First-principles data

r2SCAN+U run on pyrochlore Ce₂Hf₂O₇ finished: total spin moment = 2.00 μB per formula unit
r2SCAN meta-GGA run on LiFeGe2O6 (C2/c) finished: total magnetic moment per formula unit = 0.00 μB
vdW-DF-cx run on Sc₂MnNbO₇ (#8) (remark: another spin order may be lower) finished: net magnetic moment = 4.00 μB per formula unit
DFT (PBEsol) run on TiV₅ (#12) finished: magnetic moment = 0.00 μB/formula unit
r2SCAN meta-GGA run on ScAgPb (#194) (remark: the magnetic order is undecided) finished: net magnetic moment = 0.00 μB/formula unit
r2SCAN meta-GGA run on SrMgOTe (#186) finished: magnetic moment = 0.00 μB per formula unit
r2SCAN meta-GGA run on Y₁₆InSi₃₁ (#42) finished: net magnetic moment = 0.00 μB/formula unit
mBEEF run on Mn2RuAuSb2 (P-4m2) (remark: another spin order may be lower) finished: net magnetic moment = 7.90 μB per formula unit
r2SCAN meta-GGA run on HfNb₄Mo (#164) finished: magnetic moment = 0.00 μB/formula unit
r2SCAN meta-GGA run on YCuSi (P63/mmc) finished: magnetic moment = 0.00 μB per formula unit
r2SCAN+D4 run on SiAsCl₂ (#12) finished: magnetic moment = 0.00 μB per formula unit
r2SCAN+U+rVV10 run on CsLiVCl6 (P312) finished: net magnetic moment = 1.00 μB/formula unit
r2SCAN meta-GGA run on LuIrGa₂ (#63) finished: magnetic moment per formula unit = 0.00 μB
r2SCAN meta-GGA run on La₂RuVO₆ (#14) finished: magnetic moment = 1.0 μB/formula unit
r2SCAN+U run on GdCrIrO₆ (#163) finished: net magnetic moment per f.u. = 7.00 Bohr magnetons
r2SCAN+rVV10 run on Li₂SiSe₃ (#9) finished: magnetic moment per formula unit = 0.00 μB
r2SCAN+rVV10 run on LiBiS2 (I41/amd) finished: total magnetic moment = 0.00 μB/formula unit
PBE+U run on Rb₂MnC₂O₆ (#43) finished: magnetic moment per formula unit = 0.00 μB
r2SCAN+rVV10 run on InGa3AsP3 (Cm) finished: magnetic moment per formula unit = 0.00 μB
r2SCAN+rVV10 run on antimony telluride (#14) finished: net magnetic moment = 0.00 μB per formula unit
r2SCAN meta-GGA run on Nb₂Cu₂B (#127) finished: net magnetic moment = 0.00 μB/formula unit
r2SCAN meta-GGA run on Mg3V2O5 (P21/m) finished: total spin moment = 0.00 μB per formula unit
r2SCAN+U run on Li₂Cr₂[BO₂(OH)]₃(BO₃) (#1) (remark: the magnetic order is undecided) finished: net magnetic moment = 5.00 μB per formula unit
r2SCAN meta-GGA run on HfTiNbC₃ (#44) finished: total spin moment = 0.00 μB/formula unit